BaC4O4 in I4/mcm, (100) surface, ending in 2 O over 2 C by r2SCAN => outer atoms move out from slab middle (O) -0.13 Å
SrYCuSe₂S(001) in Cmcm, orthorhombic, half a plane of SrCuS termination above Se by r2SCAN => outer atoms move out from slab middle (Sr) -0.58 Å, outer atoms move out from slab middle (S) 0.02 Å, outer atoms move out from slab middle (Cu) -0.29 Å
RhSbS in P213, (110) surface, ending in S over Rh by r2SCAN => outer atoms move out from slab middle (S) -0.09 Å
M'-LuTaO4 in P2/c, (010) surface, ending in 2 O over Lu by r2SCAN => outer atoms move out from slab middle (O) -0.01 Å
Dy₄MgRh(110) in F-43m, cubic, Mg termination above Rh, 5 Dy and Dy₆Mg₂Rh₂ by r2SCAN => outer atoms move out from slab middle (Mg) -0.06 Å
TlYbS₂(10-14) in R-3m, rhombohedral, S termination above TlYb by r2SCAN => outer atoms move out from slab middle (S) -0.06 Å
LaAu(100) in Pnma, orthorhombic, Au termination above La by r2SCAN => outer atoms move out from slab middle (Au) -0.30 Å
Ni₃Ge₄(001) in C2/m, monoclinic, NiGe termination above Ge by r2SCAN => outer atoms move out from slab middle (Ge) -0.12 Å, outer atoms move out from slab middle (Ni) -0.16 Å
ScSnO2 in R-3m, (0001) surface, ending in half a plane of Sn over O by r2SCAN => outer atoms move out from slab middle (Sn) -0.51 Å
Y-211 (BaY₂CuO₅), (001) surface, Ba termination above O by r2SCAN => outer atoms move out from slab middle (Ba) -0.21 Å
Ruddlesden-Popper Ca₂MnO₄(001) in I4₁/acd, tetragonal, O termination above Ca by r2SCAN+U => outer atoms move out from slab middle (O) 0.01 Å
AgPtGaO4 in Imma, (101) surface, ending in half a plane of Ga over Ag by r2SCAN => outer atoms move out from slab middle (Ga) -0.08 Å
YScAl₂(100) in P4/mmm, tetragonal, half a plane of Al termination above YSc by r2SCAN => outer atoms move out from slab middle (Al) -0.20 Å
Ba₂Zn(103) in I4/mmm, tetragonal, Ba termination above Zn by r2SCAN+rVV10 => outer atoms move out from slab middle (Ba) -0.02 Å
BaHfN₂(101) in P4/nmm, tetragonal, Ba termination above N by r2SCAN => outer atoms move out from slab middle (Ba) -0.21 Å
Sc3Bi2Te in C2/m, (010) surface, ending in Sc2BiTe over Sc2Bi2 by r2SCAN+rVV10 => outer atoms move out from slab middle (Bi) 0.29 Å, outer atoms move out from slab middle (Sc) -0.29 Å, outer atoms move out from slab middle (Te) 0.11 Å